DFT results

Crystal  Symmetry  Functional  Remark  Result
Mg3SSe2  Immm, no. 71  r²SCAN  -  cell volume (Z = 2) 233.1 Å³; volume per atom 19.42 Å³
h-BN  -  r²SCAN+rVV10  -  conventional cell volume 35.32 Å³; number of formula units Z 2
C48H20Cl4  P-1  PET-MAD-S 1.6+D3(BJ) (machine-learned potential)  doubtful: the cell isn't fully relaxed  unit cell volume (72 atoms) 765.1 Å³
WO3  Pbcm, no. 57  HSE06  -  conventional cell volume 222.1 Å³; number of formula units Z 4; volume per atom 13.88 Å³